Simulation summary

Crystal, Space group, Theory, Result
tetragonal Hf4RhZn, P4/mmm, DFT (PBEsol), unit cell volume 111.7 Å³; number of formula units Z 1
trigonal AgCu2Al3, P-3m1, r2SCAN+SOC, unit cell volume (Z = 1) 84.51 Å³
1T-cobalt ditelluride, -, r2SCAN+rVV10, cell volume V (3 atoms) 67.41 Å³
tetragonal K2ZnGeTe4, I-42m, r2SCAN+rVV10, unit-cell volume (16 atoms) 504.2 Å³